Calculated properties

Crystal; Space group; Method; Work of adhesion to MgO(001) by r2SCAN+rVV10 [J/m²]; Energy of the interface with MgO(001) by r2SCAN+rVV10 [J/m²]; Wetting ratio with MgO(001) by r2SCAN+rVV10
Pt2PdSi; Cmcm; r2SCAN+rVV10; 0.93; 2.16; 0.26